Simulation summary

Task: estimate the DFT-r2SCAN result for interstitial O in HfZr2C3 (P-3m1).
Answer: change in the cell's net magnetic moment due to a single oxygen interstitial 0.00 μB